Computed values

## NbVCo2 (space group P4/mmm)
r2SCAN results
resistivity times mean free path along worst axis: 14.5 ×10⁻¹⁶ Ω m²
spin polarisation of current: 4 %

## tetragonal RuUSb2 (space group P4/nmm), (101) face, outermost layer Sb, subsurface RuSb
r2SCAN results
moment within spheres of topmost atoms (U): 2.37 μB

## tetragonal NiWSrP2 (space group I-4m2)
r2SCAN results
states at Fermi level with spin-orbit coupling: 0.43 per eV per atom

## rhombohedral Sc2BiCaO6 (space group R3)
r2SCAN results
mean Bader basin volume (Ca): 12.1 Å³
mean Bader basin volume (Bi): 16.4 Å³
mean Bader basin volume (Sc): 8.5 Å³
mean Bader basin volume (O): 14.3 Å³

## tetragonal Ni4Mn (space group I4/m)
r²SCAN + spin-orbit coupling results
orbital moments (spins along c, Ni): 0.042 μB
orbital moments (spins along a, Ni): 0.046 μB

## orthorhombic Ga3PtLa4 (space group Pmm2)
r2SCAN results
unscreened plasma energy of free electrons: 2.21 eV
least unscreened plasma energy over polarisations: 1.69 eV
lowest plasmon: 12.27 eV
plasmonic quality −ε1/ε2 at 633 nm: 0.13
sunlight absorbed by an opaque piece: 43 %
daylight through a 10 nm film: 26 %

## triclinic Fe3Ca2O8 (space group P-1)
r²SCAN+U results
density: 4.05 g/cm³

## orthorhombic PtPd3La4 (space group Pmm2)
r2SCAN results
elastic constant (C44): 29.7 GPa
elastic constant (C55): 15.7 GPa
elastic constant (C66): 23.2 GPa

## In3Al2N2P3 (space group R3m)
PBEsol results
bulk modulus: 93 GPa

## orthorhombic ZrLa2Se5 (space group Pnma)
r²SCAN+rVV10 results
calculated least direct gap: 1.07 eV

## tetragonal BeYBO4 (space group I-4)
r2SCAN results
net magnetic moment: 0.0 μB per atom

## 2D heterostructure MoSi2N4/MgAl2S4
r²SCAN+rVV10 results
binding energy: 15.9 meV/Å²
spacing: 3.23 Å
interface dipole: -0.0638 eV

## ML WSe2 in contact with TaC (100)
r²SCAN+rVV10 results
unrelaxed work of separation: 0.574 J/m²
spacing: 3.158 Å
work function of the contact: 3.633 eV
change of vacuum level on adding the sheet: 0.205 eV

## BiPO4 (space group P21/m)
r²SCAN+rVV10 results
net magnetic moment: 0.0 μB per atom

## C13H17N3O (space group P21)
r²SCAN + spin-orbit coupling results
valence spin splitting: 0.00 meV
conduction spin splitting: 0.00 meV

## tetragonal Al5Ir4Nb (space group P4/mmm)
r2SCAN results
interband ε2 (0.5 eV): 49
interband ε2 (0.75 eV): 31
interband ε2 (1 eV): 26
interband ε2 (1.25 eV): 29
interband ε2 (1.5 eV): 26
interband ε2 (2 eV): 17